DFT results

Compound & Symmetry & Case & Method & Result \\
\hline
hexagonal YAgZn$_{4}$ & P6/mmm & - & DFT-r2SCAN & ρ × λ (worst axis) 12.1 ×10⁻¹⁶ Ω m² \\
rhombohedral ZnSiN$_{2}$ & R3m & ε$_{biax}$ = -0.5% in the (10$\bar{1}$0) plane & DFT (LDA) & computed energy band gap 0.93 eV \\
cubic Ca$_{2}$AlAsO$_{6}$ & Fm$\bar{3}$m & fixed Sr$_{2}$AlAsO$_{6}$ cell & AM05 & average high-frequency dielectric constant 4.054; mean long-wavelength refractive index 2.014; optical birefringence (extraordinary minus ordinary) 0.000 \\
PtPdNi2Si2 & P4mm & - & rMS-RPBEl & density of states within about 0.2 eV of the Fermi energy 0.154 states/eV per atom \\
tetragonal Ca$_{6}$CuZn & I4/mmm & - & DFT-r2SCAN & bulk modulus B$_{0}$ 24 GPa \\
monoclinic Li$_{3}$Nb$_{2}$VO$_{6}$ & C2/m & - & r2SCAN+U shifted to the HSE06 gap & computed absorption onset relative to the band gap 0.11 eV; direct optical absorption onset E$_{onset}$ at 10 μm⁻¹ 1.90 eV; ideal solar cell efficiency for a 0.5 μm thick absorber with direct absorption only 28.4 % \\
orthorhombic Sc$_{5}$Ga$_{2}$Te$_{2}$ & Cmce & - & DFT-r2SCAN & net spin moment μ$_{S}$ from a spin-orbit calculation 2.98 μB per formula unit \\
CePd₂Al & Pnma & - & DFT-r2SCAN & maximum integrated spin magnetization within an atomic sphere 0.91 μB; ΔE (lowest non-altermagnetic order minus lowest altermagnetic order) -10 meV per magnetic atom \\